Q: What does DFT (r2SCAN) give for neutral V_Al in AlPtCa (space group Pnma, orthorhombic) (Al-rich chemical potentials)?
A: The unrelaxed formation energy is 2.32 eV and the change of net moment is 0.0 μB.

Task: estimate the r2SCAN with HSE06 band edges result for P_Al in ordered In0.25Al0.75P (space group P-43m, cubic) (at the allowed chemical potentials that minimize its formation energy).
Answer: formation energy with Fermi level at valence band top (charge +2) -0.59 eV, formation energy with Fermi level at valence band top (charge +1) 0.57 eV, formation energy with Fermi level at valence band top (charge 0) 2.08 eV, formation energy with Fermi level at valence band top (charge -1) 4.13 eV and formation energy with Fermi level at valence band top (charge -2) 6.64 eV

Task: estimate the r2SCAN+rVV10 result for RbNpS2 (space group R-3m).
Answer: hole mass (in the ab plane) 0.77 m_e and hole mass (along c) 6.0 m_e

Task: estimate the DFT (r2SCAN) result for LiGeBO4 (space group I-4).
Answer: electron density of states mass 0.59 m_e, effective density of conduction states at 300 K 1.1e+19 per cm³, distance to the next conduction band 2.89 eV, hole mass 4.9 m_e, hole density of states mass 15 m_e and effective density of valence states at 300 K 1.4e+21 per cm³

Q: What does r2SCAN+rVV10 give for MnAg2SiSe4 (space group Pmn2_1, orthorhombic)?
A: The field gradient Vzz (Si) is 0.36 ×10²¹ V/m² and the field gradient's asymmetry (Si) is 0.09.

Task: estimate the HSE06 with spin–orbit coupling result for RbSc5Te8 (space group C2/m).
Answer: undoped Seebeck coefficient (600 K) 175 μV/K and undoped Seebeck coefficient (900 K) 126 μV/K

Q: What does DFT (PBEsol) give for Bi_Ag in AgRhF6 (space group R-3, rhombohedral) (sublattice concentration 1/4)?
A: The substitution energy is -4.53 eV.

Task: estimate the DFT (r2SCAN) result for TiCoPtGa (space group F-43m).
Answer: bulk modulus 190 GPa

Q: What does DFT (r2SCAN) give for Zr63Mg (space group Im-3m, cubic)?
A: The volume is 23.1 Å³/atom.

Task: estimate the r2SCAN+rVV10 result for Rb3As (space group P63/mmc).
Answer: formation energy -0.42 eV/atom

Task: estimate the r2SCAN+U result for NaCoC2O6 (space group R-3, rhombohedral).
Answer: field gradient Vzz (Na) -1.07 ×10²¹ V/m², field gradient's asymmetry (Na) 0.00, quadrupole coupling size (Na) 2.68 MHz, highest NQR line (Na) 1.34 MHz, field gradient Vzz (Co) -1.02 ×10²¹ V/m² and field gradient's asymmetry (Co) 0.00

Q: What does DFT (r2SCAN) give for Pt3Mg2Sr (space group P6/mmm, hexagonal)?
A: The states at Fermi level with spin-orbit coupling is 0.40 per eV per atom.

Task: estimate the DFT (r2SCAN) result for Al3FeN4 (space group P3m1, trigonal).
Answer: formation energy -1.23 eV/atom

Task: estimate the DFT (r2SCAN) result for Zn4Ni2Ca (space group I4/mmm, tetragonal).
Answer: colour CIELAB (L*) 74, colour CIELAB (a*) 5, colour CIELAB (b*) -1 and colour CIELAB (C*) 5

Q: What does DFT (r2SCAN) give for MoPrO4Br (space group P-1, triclinic)?
A: The electron density of states mass is 1.4 m_e, the effective density of conduction states at 300 K is 4.2e+19 per cm³, the distance to the next conduction band is 0.28 eV, the hole mass is 1.9 m_e, the hole density of states mass is 6.0 m_e and the effective density of valence states at 300 K is 3.7e+20 per cm³.

Task: estimate the r2SCAN+rVV10 result for Ca3TeSe2 (space group P-3m1) (at 600 K).
Answer: median free path (heat carriers) 16 nm, median speed (heat carriers) 2.3 km/s and median lifetime (heat carriers) 6.6 ps